Computed values

ZrIrGa [P-62m] by r²SCAN -> unscreened free-carrier plasma energy ħω_p 3.52 eV, lowest of the three principal unscreened plasma energies 2.48 eV, energy of the lowest plasmon mode 17.28 eV, solar absorptance αs (opaque) 48 %, luminous transmittance T_lum for a 10 nm thin film 19 %, width of the photon-energy range with hyperbolic dispersion 0.00 eV
CaLaIn2 [I4/mmm] by r²SCAN -> unscreened free-carrier plasma energy ħω_p 2.55 eV, lowest of the three principal unscreened plasma energies 2.42 eV, energy of the lowest plasmon mode 11.65 eV, plasmonic FOM (−Re ε/Im ε) at 633 nm 0.21, solar absorptance αs (opaque) 43 %, luminous transmittance T_lum for a 10 nm thin film 29 %
Sc6GeSb2Te3 [C2/m] by r²SCAN -> unscreened free-carrier plasma energy ħω_p 3.32 eV, lowest of the three principal unscreened plasma energies 3.05 eV, energy of the lowest plasmon mode 16.15 eV, solar absorptance αs (opaque) 60 %, luminous transmittance T_lum for a 10 nm thin film 36 %, width of the photon-energy range with hyperbolic dispersion 0.00 eV
RhIr3ZnB3 [Pmmm] by r²SCAN -> unscreened free-carrier plasma energy ħω_p 5.15 eV, lowest of the three principal unscreened plasma energies 3.68 eV, solar absorptance αs (opaque) 46 %, luminous transmittance T_lum for a 10 nm thin film 30 %, width of the photon-energy range with hyperbolic dispersion 0.00 eV, average interband ε₂ between 800 and 2500 nm 24